First-principles data

Crystal & Space group & System & Functional & E$_{surf}$ [J m⁻²] \\
\hline
SrLaFeO4 & I4mm & (110) surface & r²SCAN+U & 1.08 \\
rhombohedral Co6 Ga3 Ge1 Mn6 (11-20) surface & R-3m & - & r2SCAN meta-GGA & 1.84 \\